According to DFT (r2SCAN), TaVW (space group I4mm) has a unit cell volume of 94.08 Å³ and a number of formula units Z of 2.

According to DFT-PBEsol, YAlGa2N4 (space group No. 82) has a unit cell volume of 200.5 Å³ and a number of formula units Z of 2.

At the DFT (LDA) level, rock-salt sodium fluoride shows a unit cell volume (Z = 4) of 92.53 Å³ and a volume per atom of 11.57 Å³.

At the DFT (r2SCAN) level, Be4TeO3 (space group No. 38) shows a unit cell volume of 167.6 Å³ and a number of atoms in the cell of 16.

At the DFT-PBE level, Li2Ta2Ir3Al (space group No. 160) shows a unit cell volume (hexagonal axes) of 354.5 Å³ and a number of atoms in the cell of 24.

According to DFT-PBEsol, Ca3Au2 (space group No. 164) has a unit cell volume (Z = 1) of 135.2 Å³.

At the DFT (r2SCAN) level, Lu3VO7 (space group No. 12) shows a unit cell volume of 1774 Å³ and a number of atoms in the cell of 132.

According to mBEEF, HfTi2NbN4 (space group No. 156) has a unit cell volume of 81.55 Å³ and a number of atoms in the cell of 8.

At the hybrid DFT (HSE06) level, Mg2MoO5 (space group No. 5) shows a unit cell volume (Z = 2) of 191.5 Å³ and a volume per atom of 11.97 Å³.

At the EAM (force field) level, CoPt2Cu2 (space group No. 164) shows a unit cell volume of 62.83 Å³ and a number of formula units Z of 1.

According to rVV10, NbPt3S3Se5 (space group No. 156) has a unit cell volume (12 atoms) of 256.9 Å³.

According to SCAN+rVV10, MgMnTe2 (space group No. 115) (remark: not the ground state) has a unit cell volume (4 atoms) of 129.3 Å³.

At the r2SCAN+rVV10 level, Ba2InSb2F (space group No. 132) shows a unit cell volume (Z = 2) of 390.0 Å³.

According to r2SCAN+U, NaLiFeO3 (space group C2/c) has a unit cell volume of 466.6 Å³ and a number of formula units Z of 8.

According to DFT (r2SCAN), ThNiAsN (space group No. 129) has a unit cell volume (8 atoms) of 137.6 Å³.

According to DFT-PBEsol, CoIrGe2Si2 (space group R-3m) has a unit cell volume (hexagonal axes) of 266.6 Å³ and a number of atoms in the cell of 18.